{"formula": "La2CrIr3As4", "sg": "P-4m2", "xc": "r²SCAN", "quadrupole coupling size (Cr) [MHz]": 8.96, "highest NQR line (Cr) [MHz]": 4.48}
{"formula": "Sc3Zr2Sb3", "sg": "P63/mcm", "xc": "r²SCAN", "quadrupole coupling size (Zr) [MHz]": 2.69, "highest NQR line (Zr) [MHz]": 0.808, "field gradient Vzz (Sb) [×10²¹ V/m²]": 6.59, "field gradient's asymmetry (Sb)": 0.66, "quadrupole coupling size (Sb) [MHz]": 86.5, "highest NQR line (Sb) [MHz]": 24.2}
{"formula": "SrIn2Sn3", "sg": "No. 15", "xc": "r²SCAN", "quadrupole coupling size (In) [MHz]": 172, "highest NQR line (In) [MHz]": 28.3}
{"formula": "Ni9Sb2As", "sg": "P4/mmm", "xc": "r²SCAN", "quadrupole coupling size (As) [MHz]": 8.49, "highest NQR line (As) [MHz]": 4.25}
{"formula": "RbGdF4", "sg": "No. 123", "xc": "r²SCAN", "quadrupole coupling size (Gd) [MHz]": 227, "highest NQR line (Gd) [MHz]": 114, "field gradient Vzz (F) [×10²¹ V/m²]": -3.17, "field gradient's asymmetry (F)": 0.99}
{"formula": "BaSrPdO4", "sg": "No. 107", "xc": "r²SCAN", "quadrupole coupling size (Sr) [MHz]": 7.84, "highest NQR line (Sr) [MHz]": 1.31}
{"formula": "Ba2MgAg4Sn3", "sg": "P-4m2", "xc": "r²SCAN", "quadrupole coupling size (Mg) [MHz]": 6.07, "highest NQR line (Mg) [MHz]": 1.82}
{"formula": "MgHfCl6", "sg": "No. 163", "xc": "r2SCAN+rVV10", "quadrupole coupling size (Hf) [MHz]": 103, "highest NQR line (Hf) [MHz]": 22.0, "field gradient Vzz (Cl) [×10²¹ V/m²]": -5.60, "field gradient's asymmetry (Cl)": 0.79, "quadrupole coupling size (Cl) [MHz]": 11.1, "highest NQR line (Cl) [MHz]": 6.09}
{"formula": "Sr3HfV2O9", "sg": "No. 5", "xc": "r2SCAN+U", "quadrupole coupling size (V) [MHz]": 3.92, "highest NQR line (V) [MHz]": 0.764}
{"formula": "BaLa2Mn3O9", "sg": "No. 165", "xc": "r2SCAN+U", "quadrupole coupling size (La) [MHz]": 5.03, "highest NQR line (La) [MHz]": 1.08}
{"formula": "NiRhZnIn", "sg": "No. 47", "xc": "r²SCAN", "quadrupole coupling size (In) [MHz]": 95.3, "highest NQR line (In) [MHz]": 15.9}
{"formula": "Zr2TiPt4Sb4", "sg": "No. 121", "xc": "r²SCAN", "quadrupole coupling size (Ti) [MHz]": 6.44, "highest NQR line (Ti) [MHz]": 1.38}